| Formula | Space group | Case | Functional | Remark | Result |
|---|---|---|---|---|---|
| Fm-3m SrO(100) on Fm-3m NaF(100) | - | - | r²SCAN+rVV10 | - | work per unit area to separate the interface into two free surfaces 0.322 J/m2; closest atomic contact across the interface 2.50 angstrom; dipole potential step across the interface 0.325 eV |
| CrF2 | P2_1/c | - | r²SCAN+U | - | NV (300 K) 5.7e+20 cm⁻³; spacing between the uppermost valence band and the next one of like spin 0.00 eV |
| alpha-Al2O3 | R-3c | vacancy of Al next to interstitial H | HSE | the host may rearrange around v_Al–H_i(+2) | net spin moment at charge +2 2 μ_B |
| BeAu2 | I4/mmm | - | r²SCAN | - | worst-axis resistivity scaling figure of merit ρ0 × λ 8.91 ×10⁻¹⁶ Ω m² |
| Mg17Ba2 | R-3m | (01-12) surface, outermost layer a half layer of Mg, subsurface Ba | r²SCAN | - | directionally averaged tensile surface stress 0.1 N/m |
| Mn3CsO6 | C2 | - | r²SCAN+U | - | Neel temperature 45 K; mean-field ordering temperature 124 K; Curie-Weiss temperature θCW 42 K; magnon bandwidth W 29 meV; maximum magnon velocity 2.6 km/s |
| Al5RuLa | P4/mmm | - | r²SCAN | - | reflection dip wavelength λ_dip 580 nm; dip reflectance 45 % |
| bixbyite Y2O3 | - | pair made of aluminum on the yttrium site and silicon on the yttrium site | PBE0 | - | (+2/+1) double donor level above the valence band 1.39 eV; (+1/-1) transition level above the valence band 5.16 eV |
| Cd2CaP2 | P-3m1 | - | r²SCAN | - | high-frequency dielectric constant ε∞ (r2SCAN) 9.90 |
| Li2BeO2 | Ibam | - | G0W0@r²SCAN, before the exciton | - | calculated G₀W₀ quasiparticle gap (excitonic effects neglected) 9.14 eV |
| NiTi3Co4 | Im-3m | - | GGA-PBEsol | - | ΔEf -0.34 eV/atom |
| AuSr2Ge | Amm2 | fixed Sr2IrGe cell | GGA-PBEsol | - | λep 0.416; electronic MFP λe (T = 300 K) 4.760 nm |
| Cd7ZnS8 | Cm | - | BLYP | - | average electron effective mass 0.14 m_e |
| Cd4Sb3AsBr4 | Cm | - | MS1 | - | calculated band gap 0.50 eV |
| K2OHBr | P2_1/m | bromine-on-oxygen antisite defect | r²SCAN with HSE06 band edges | - | E_ZPL (hole capture, initial charge 0) 3.34 eV; relaxation energy E_rel (hole capture, initial charge 0) 3.16 eV |
| Y6SeO12 | R-3 | - | r²SCAN | - | electron Fröhlich coupling constant 2.71; polaron binding energy for electrons 195 meV; e⁻ polaron eff. mass 1.8 m_e; Fröhlich electron-phonon coupling parameter for holes 5.21; hole polaron stabilization energy 392 meV; effective LO phonon energy ħω_LO 69 meV |